Cd3Se2Br2 (Pmc2_1, No. 26); r²SCAN+D4; magnetic moment: 0.00 μB per atom
Na4SnS4 (sodium orthothiostannate) (P-42_1c, No. 114); r²SCAN+rVV10; formation energy: -1.15 eV per atom
wolframite-type scandium orthotantalate (P2/c, No. 13); HSE06; calculated least direct gap: 5.81 eV
RbO2 (rubidium hyperoxide) (I4/mmm, No. 139); PBE+D3; density of states within about 0.2 eV of the Fermi level: 2.049 states/eV per atom; mean Fermi velocity: 0.898 10⁵ m/s; shear modulus (Hill average): 7.15 GPa; Young's modulus (Hill average): 18.97 GPa; elastic constant C11: 28.75 GPa; elastic constant C12: 20.00 GPa